Task: estimate the r2SCAN meta-GGA result for Pt₄TaY₂Si₃ (P4̄m2).
Answer: energy above the hull (EAH) 61 meV per atom, cohesive energy E_c 6.37 eV per atom, DOS at E_F 0.49 per eV per atom, band value of the electronic specific heat coefficient 11.6 mJ/(mol K²), density 11.35 g/cm³ and formation energy with SOC -1.076 eV per atom